DFT results

Crystal, Symmetry, System, Method, Remark, Result
rhombohedral In₆WO₁₂ (indium tungsten oxide), "R3̄, rhombohedral", -, r²SCAN, -, heat capacity per unit mass at 300 K 0.354 kJ/(kg K)
Ca2GaGe3, Fmmm, -, r²SCAN, -, CIELAB lightness L* 73; a* coordinate in CIELAB color space -1; colour coordinate b* -5; metric chroma C*ab 5
rhombohedral Hf₄Co₂Cu intermetallic, "R3̄m, rhombohedral", uniaxial strain ε = -1.2% along [0001], PET-MAD-S 1.6 (machine-learned potential), -, mean atomic volume 17 Å3/atom
Ag2MgGeS4, I-4, -, r²SCAN, -, largest principal value of the r2SCAN BTE lattice thermal conductivity tensor at 300 K 0.71 W/(m K)
monoclinic Ag₃Cl₂Po₂, "C2/m, monoclinic", -, r²SCAN+rVV10, -, Im ε_inter at ħω = 0.5 eV 6.9; Im ε_inter at ħω = 0.75 eV 7.1; Im ε_inter at ħω = 1 eV 9.5; Im ε_inter at ħω = 1.25 eV 8.0; Im ε_inter at ħω = 1.5 eV 6.1; Im ε_inter at ħω = 2 eV 8.0
orthorhombic O₄SeSiSm₂, "Pbcm, orthorhombic", for T = 600 K, r²SCAN, -, third-order force as a percentage of the second-order force for classical thermal displacements 20; four-phonon percentage of the total scattering rate of heat-carrying phonons 9; percentage contribution of tunneling to thermal conductivity 23
orthorhombic Tl₂NiMnO₆ (thallium nickel manganese oxide), "Ibca, orthorhombic", -, "r²SCAN+U, without spin-orbit coupling, over all directions", -, me* 1.08 mₑ
cubic HfNbAl₄ intermetallic, "F4̄3m, cubic", -, r²SCAN, -, Drude plasma frequency 4.12 eV; r.m.s. Fermi speed 5.77 ×10⁵ m/s; bulk resistivity × electron mean free path 17.0 ×10⁻¹⁶ Ω m²
orthorhombic V₁₂Pt₃As (vanadium platinum arsenide), "Pmmm, orthorhombic", -, r²SCAN, -, density of states at the Fermi level with spin-orbit coupling 1.18 per eV per atom
CsCl-type BrCs, -, -, r²SCAN+rVV10, -, average Bader volume of Cs 36.5 Å3; average Bader volume of Br 40.8 Å3
TiMoNiCo5, Pmm2, -, PBEsol, doubtful, spectral reflectance at 589 nm 65.13 %; n(589 nm) 4.518; absorption index k at 589 nm 4.624; n(193 nm) 0.813; absorption index k at 193 nm 2.282
tetragonal Ca₂TaPt₃Ge₄ (calcium tantalum platinum germanide), "P4̄m2, tetragonal", -, r²SCAN, -, Re(ε) at 633 nm -0.40; Im(ε) at 633 nm 20
tetragonal Mg₂Se₂TeZn, "I4̄m2, tetragonal", sheared by +2.25% between the [100] and [001] axes, HSE06, -, theoretical energy band gap 2.5 eV
monoclinic SnMo₂O₆ (tin molybdenum oxide), "P2₁/c, monoclinic", -, r²SCAN, -, formation energy per atom -2.0 eV atom⁻¹
"Fm-3m Pt(111) on Fm-3m Cu(111), fit 2", -, -, r²SCAN+rVV10, -, interfacial work of separation 4.09 J m⁻²; shortest nearest-neighbour distance across the interface 2.42 Å; Φ(Pt) − Φ(Cu) 0.853 eV
PdLiIn2, Fm-3m, -, HSE06, -, lowest Γ-point phonon frequency excluding acoustic modes (imaginary reported as negative) 120.0 1/cm